Calculated properties

[r2SCAN+rVV10] Na2Cu2SeS [Pmmn]: ρ_calc = 4.27 g/cm³, formation energy with respect to competing phases = 31 meV atom⁻¹, E_coh = 3.47 eV per atom
[SCAN+rVV10] Na2MgHgF6 [R3]: enthalpy of formation = -2.83 eV per atom
[r2SCAN meta-GGA] MgIr2Al [P4/mmm]: enthalpy of formation = -0.75 eV per atom
[RPBE] (001) Y₅AuTe₄ surface [I4/m]: RPBE adsorption energy of CH₃ = 0.64 eV
[r2SCAN meta-GGA] Pd₈PtIn₂ [C2/m]: enthalpy of formation = -0.33 eV per atom
[r2SCAN meta-GGA] CaGa₄ [C2/m]: temperature coefficient of resistance (TCR) at 300 K = 0.35 % per K, specific electrical resistance at 77 K = 7.2 micro-ohm cm, electrical resistivity ρ at 300 K of a 8 nm wire oriented along the most favourable of the three axes = 60 micro-ohm cm, current-weighted average electron MFP ⟨ℓ⟩ at 300 K = 12 nm, Drude scattering time τ at 300 K = 12 fs, Wiedemann–Franz electronic thermal conductivity at 300 K = 20 W/m·K
[r2SCAN+rVV10] SrYMnSe₄ [P2₁/m]: Mn-site Vzz = 5.71 ×10²¹ V/m², η of the EFG at Mn = 0.22, magnitude of the Mn quadrupole coupling constant = 45.6 MHz, highest Mn NQR frequency = 13.5 MHz
[r2SCAN meta-GGA] ScTa2NbC4 [P2/m]: reflectance (λ = 450 nm) = 39 %, reflectance (λ = 550 nm) = 32 %, reflectance (λ = 633 nm) = 31 %, reflectance (λ = 650 nm) = 32 %
[r2SCAN+rVV10] (0001) SbTe₂ surface [P-3m1]: vacuum work function = 5.21 eV
[r2SCAN meta-GGA] Ca₈PdAu₅ [I-4]: partial DOS of Ca 3d states at EF per eV and Ca atom = 0.45, partial DOS of Pd 4d states at EF per eV and Pd atom = 0.078, partial DOS of Au 5d states at EF per eV and Au atom = 0.033
[r2SCAN meta-GGA] Mo₁.₂₅V₃.₇₅Si₃ [I4/mcm], random alloy: enthalpy of formation = -0.58 eV per atom
[r2SCAN+U+rVV10 shifted to the HSE06 gap] MgNiCo₅O₁₂ [P1]: calculated blueshift of the absorption onset from the bandgap = 0.12 eV, direct absorption edge (α = 10 μm⁻¹) = 2.70 eV, 589 nm absorption coefficient due to k-conserving transitions = 0.00 per μm, ideal PCE at 0.5 μm absorber thickness (direct transitions only) = 10.1 %
[r2SCAN+rVV10] Ba₄Sb₂O [P2₁/m]: B/G = 1.62, longitudinal wave speed cL = 2.93 km s⁻¹, transverse sound velocity = 1.71 km s⁻¹, average acoustic velocity = 1.89 km s⁻¹, Debye temperature (ΘD) = 168 K, minimal lattice thermal conductivity (k_min) = 0.31 W/m·K
[r2SCAN meta-GGA] Ti₄TaPd₃ [Pmmm]: rigidity modulus = 47.6 GPa, E-modulus = 130 GPa, Poisson coefficient = 0.36, ρ_calc = 8.96 g/cm³, bulk modulus = 158 GPa, Ranganathan–Ostoja-Starzewski anisotropy index = 1.3
[DFT (PBEsol)] ZnSc₂SnO₆ [R3]: CBM effective mass = 0.44 m₀
[r2SCAN+U and HSE06] nickel metaphosphate [C2/c]: static dielectric constant ε0 = 5.8